Formula, Symmetry, Case, Theory, Result
cupric oxide (CuO), Fm-3m, -, PBEsol+DMFT, largest local d moment surviving at long times in the paramagnet 0.923 μ_B; largest equal-time local magnetic moment of any d shell 0.963 μ_B
Ba2Sc2Si2O, I4/mmm, -, r²SCAN+rVV10, compression modulus 45 GPa
ScInTe3, Cmc21, -, r2SCAN meta-GGA, density 5.24 g/cm3; formation energy with respect to competing phases 15 meV/atom; atomization energy per atom 3.57 eV/atom
In4AlP3Sb2, Imm2, in the unit cell of In4AlAs3Sb2, r2SCAN meta-GGA, Debye temperature ΘD from the average sound velocity 268.8 K
LaSiO2N, C2/c, -, r2SCAN meta-GGA, density 4.80 g/cm3; formation energy with respect to competing phases -40 meV/atom; atomization energy per atom 6.69 eV/atom
V2CO, I41/amd, -, HISS, frequency of the lowest Γ-point optical mode (negative values denote imaginary frequencies) -717.9 cm^-1
Ca4GdO(BO3)3, Cm, -, r2SCAN meta-GGA, formation energy from the elements -3.2 eV/atom
InCrSe3, Cmc21, -, r²SCAN+rVV10, G-modulus 19.3 GPa; E-modulus 49.8 GPa; Poisson's ratio σ 0.29; density 5.65 g/cm3; B 34.0 GPa; universal anisotropy index A^U 3.8